Simulation summary

When Ba2MnReO6 (Fm-3m) is calculated with r²SCAN+U, the N_5d(E_F) of Ba in states/(eV·Ba atom) is 0.083, the N_3d(E_F) of Mn in states/(eV·Mn atom) is 0.080, the N_5d(E_F) of Re in states/(eV·Re atom) is 1.82 and the N_2p(E_F) of O in states/(eV·O atom) is 0.19.

We ran r²SCAN on Ba2CaGa2 (No. 166) and found that its N_5d(E_F) of Ba in states/(eV·Ba atom) is 0.54, its N_3d(E_F) of Ca in states/(eV·Ca atom) is 0.24, its N_4s(E_F) of Ga in states/(eV·Ga atom) is 0.012 and its N_4p(E_F) of Ga in states/(eV·Ga atom) is 0.41.

When Zr4TaIn3 (No. 139) is calculated with r²SCAN, the N_4d(E_F) of Zr in states/(eV·Zr atom) is 0.49, the N_5d(E_F) of Ta in states/(eV·Ta atom) is 0.33, the N_5s(E_F) of In in states/(eV·In atom) is 0.003 and the N_5p(E_F) of In in states/(eV·In atom) is 0.078.

We ran r²SCAN on LaY2Pd (No. 62) and found that its N_5d(E_F) of La in states/(eV·La atom) is 0.84, its N_4f(E_F) of La in states/(eV·La atom) is 0.083, its N_4d(E_F) of Y in states/(eV·Y atom) is 0.71 and its N_4d(E_F) of Pd in states/(eV·Pd atom) is 0.079.

When CaCoGa3 (No. 62) is calculated with r²SCAN, the N_3d(E_F) of Ca in states/(eV·Ca atom) is 0.37, the N_3d(E_F) of Co in states/(eV·Co atom) is 1.03, the N_4s(E_F) of Ga in states/(eV·Ga atom) is 0.040 and the N_4p(E_F) of Ga in states/(eV·Ga atom) is 0.32.

We ran r²SCAN on La2Mn2C3 (No. 12) and found that its N_5d(E_F) of La in states/(eV·La atom) is 0.50, its N_4f(E_F) of La in states/(eV·La atom) is 0.080, its N_3d(E_F) of Mn in states/(eV·Mn atom) is 0.68 and its N_2p(E_F) of C in states/(eV·C atom) is 0.17.

We ran r²SCAN on TiTaGe2As2 (No. 99) and found that its N_3d(E_F) of Ti in states/(eV·Ti atom) is 0.48, its N_5d(E_F) of Ta in states/(eV·Ta atom) is 0.32, its N_4s(E_F) of Ge in states/(eV·Ge atom) is 0.010, its N_4p(E_F) of Ge in states/(eV·Ge atom) is 0.092, its N_4s(E_F) of As in states/(eV·As atom) is 0.009 and its N_4p(E_F) of As in states/(eV·As atom) is 0.14.

When Ti2NiGe2 (C2/m) is calculated with r²SCAN, the N_3d(E_F) of Ti in states/(eV·Ti atom) is 1.06, the N_3d(E_F) of Ni in states/(eV·Ni atom) is 0.43, the N_4s(E_F) of Ge in states/(eV·Ge atom) is 0.007 and the N_4p(E_F) of Ge in states/(eV·Ge atom) is 0.11.

We ran r²SCAN on Ti4RhBi2 (No. 140) and found that its N_3d(E_F) of Ti in states/(eV·Ti atom) is 0.55, its N_4d(E_F) of Rh in states/(eV·Rh atom) is 0.24, its N_6s(E_F) of Bi in states/(eV·Bi atom) is 0.002 and its N_6p(E_F) of Bi in states/(eV·Bi atom) is 0.051.

When Sr2RhPdGa4 (No. 38) is calculated with r²SCAN, the N_4d(E_F) of Sr in states/(eV·Sr atom) is 0.37, the N_4d(E_F) of Rh in states/(eV·Rh atom) is 0.52, the N_4d(E_F) of Pd in states/(eV·Pd atom) is 0.17, the N_4s(E_F) of Ga in states/(eV·Ga atom) is 0.048 and the N_4p(E_F) of Ga in states/(eV·Ga atom) is 0.43.

When La5Sn3As (P63/mcm) is calculated with r²SCAN, the N_5d(E_F) of La in states/(eV·La atom) is 0.17, the N_4f(E_F) of La in states/(eV·La atom) is 0.011, the N_5s(E_F) of Sn in states/(eV·Sn atom) is 0.003, the N_5p(E_F) of Sn in states/(eV·Sn atom) is 0.053, the N_4s(E_F) of As in states/(eV·As atom) is 0.001 and the N_4p(E_F) of As in states/(eV·As atom) is 0.026.

We ran r²SCAN on MnPd6In3 (No. 11) and found that its N_3d(E_F) of Mn in states/(eV·Mn atom) is 0.19, its N_4d(E_F) of Pd in states/(eV·Pd atom) is 0.22, its N_5s(E_F) of In in states/(eV·In atom) is 0.069 and its N_5p(E_F) of In in states/(eV·In atom) is 0.31.

We ran r²SCAN on Pd2AuAs (No. 63) and found that its N_4d(E_F) of Pd in states/(eV·Pd atom) is 0.20, its N_5d(E_F) of Au in states/(eV·Au atom) is 0.062, its N_4s(E_F) of As in states/(eV·As atom) is 0.056 and its N_4p(E_F) of As in states/(eV·As atom) is 0.34.

We ran r²SCAN on Nb12ZnSn3 (Pmmm) and found that its N_4d(E_F) of Nb in states/(eV·Nb atom) is 1.63, its N_3d(E_F) of Zn in states/(eV·Zn atom) is 0.067, its N_5s(E_F) of Sn in states/(eV·Sn atom) is 0.034 and its N_5p(E_F) of Sn in states/(eV·Sn atom) is 0.38.

We ran r²SCAN on MnCoB (Fmmm) and found that its N_3d(E_F) of Mn in states/(eV·Mn atom) is 0.54, its N_3d(E_F) of Co in states/(eV·Co atom) is 0.32 and its N_2p(E_F) of B in states/(eV·B atom) is 0.11.

We ran r²SCAN on Ca2LaMg5 (No. 139) and found that its N_3d(E_F) of Ca in states/(eV·Ca atom) is 0.73, its N_5d(E_F) of La in states/(eV·La atom) is 1.07 and its N_4f(E_F) of La in states/(eV·La atom) is 0.097.

When Y2Ru3Rh (No. 166) is calculated with r²SCAN, the N_4d(E_F) of Y in states/(eV·Y atom) is 0.25, the N_4d(E_F) of Ru in states/(eV·Ru atom) is 1.12 and the N_4d(E_F) of Rh in states/(eV·Rh atom) is 0.61.

We ran r²SCAN on TiRhZn2 (No. 59) and found that its N_3d(E_F) of Ti in states/(eV·Ti atom) is 1.00, its N_4d(E_F) of Rh in states/(eV·Rh atom) is 0.35 and its N_3d(E_F) of Zn in states/(eV·Zn atom) is 0.011.

We ran r²SCAN on SrPtGe2 (Cmcm) and found that its N_4d(E_F) of Sr in states/(eV·Sr atom) is 0.35, its N_5d(E_F) of Pt in states/(eV·Pt atom) is 0.32, its N_4s(E_F) of Ge in states/(eV·Ge atom) is 0.070 and its N_4p(E_F) of Ge in states/(eV·Ge atom) is 0.39.

When TmCo12B6 (No. 166) is calculated with r²SCAN, the N_5d(E_F) of Tm in states/(eV·Tm atom) is 0.25, the N_3d(E_F) of Co in states/(eV·Co atom) is 0.78 and the N_2p(E_F) of B in states/(eV·B atom) is 0.16.

We ran r²SCAN on La3Pt4 (No. 148) and found that its N_5d(E_F) of La in states/(eV·La atom) is 0.62, its N_4f(E_F) of La in states/(eV·La atom) is 0.063 and its N_5d(E_F) of Pt in states/(eV·Pt atom) is 0.099.

When Ba2InN (No. 63) is calculated with r²SCAN+rVV10, the N_5d(E_F) of Ba in states/(eV·Ba atom) is 0.17, the N_5s(E_F) of In in states/(eV·In atom) is 0.026, the N_5p(E_F) of In in states/(eV·In atom) is 0.92 and the N_2p(E_F) of N in states/(eV·N atom) is 0.27.

When YPtCrO6 (No. 163) is calculated with r²SCAN, the N_4d(E_F) of Y in states/(eV·Y atom) is 0.085, the N_5d(E_F) of Pt in states/(eV·Pt atom) is 0.46, the N_3d(E_F) of Cr in states/(eV·Cr atom) is 1.30 and the N_2p(E_F) of O in states/(eV·O atom) is 0.26.

We ran r²SCAN on Hf5TaRu6 (Immm) and found that its N_5d(E_F) of Hf in states/(eV·Hf atom) is 0.22, its N_5d(E_F) of Ta in states/(eV·Ta atom) is 0.41 and its N_4d(E_F) of Ru in states/(eV·Ru atom) is 0.38.

When Hf4TiN4 (I4/m) is calculated with r²SCAN, the N_5d(E_F) of Hf in states/(eV·Hf atom) is 0.44, the N_3d(E_F) of Ti in states/(eV·Ti atom) is 1.27 and the N_2p(E_F) of N in states/(eV·N atom) is 0.099.

When Pd2Cu3Au (Cmmm) is calculated with r²SCAN, the N_4d(E_F) of Pd in states/(eV·Pd atom) is 0.18, the N_3d(E_F) of Cu in states/(eV·Cu atom) is 0.12 and the N_5d(E_F) of Au in states/(eV·Au atom) is 0.045.

When Hf6N (P-31c) is calculated with r²SCAN, the N_5d(E_F) of Hf in states/(eV·Hf atom) is 0.68 and the N_2p(E_F) of N in states/(eV·N atom) is 0.059.

When Li2US3 (No. 12) is calculated with r²SCAN, the N_6d(E_F) of U in states/(eV·U atom) is 0.065, the N_5f(E_F) of U in states/(eV·U atom) is 0.80 and the N_3p(E_F) of S in states/(eV·S atom) is 0.033.

When ScHf4N5 (No. 166) is calculated with r²SCAN, the N_3d(E_F) of Sc in states/(eV·Sc atom) is 0.36, the N_5d(E_F) of Hf in states/(eV·Hf atom) is 0.47 and the N_2p(E_F) of N in states/(eV·N atom) is 0.094.

When TiTa3Mo4 (No. 123) is calculated with r²SCAN, the N_3d(E_F) of Ti in states/(eV·Ti atom) is 1.14, the N_5d(E_F) of Ta in states/(eV·Ta atom) is 0.55 and the N_4d(E_F) of Mo in states/(eV·Mo atom) is 1.05.

When Y2Co2SnSiC (No. 8) is calculated with r²SCAN, the N_4d(E_F) of Y in states/(eV·Y atom) is 0.58, the N_3d(E_F) of Co in states/(eV·Co atom) is 0.71, the N_5s(E_F) of Sn in states/(eV·Sn atom) is 0.014, the N_5p(E_F) of Sn in states/(eV·Sn atom) is 0.25, the N_3p(E_F) of Si in states/(eV·Si atom) is 0.21 and the N_2p(E_F) of C in states/(eV·C atom) is 0.23.

We ran r²SCAN on Sc2FePtC (No. 123) and found that its N_3d(E_F) of Sc in states/(eV·Sc atom) is 0.65, its N_3d(E_F) of Fe in states/(eV·Fe atom) is 0.65, its N_5d(E_F) of Pt in states/(eV·Pt atom) is 0.22 and its N_2p(E_F) of C in states/(eV·C atom) is 0.15.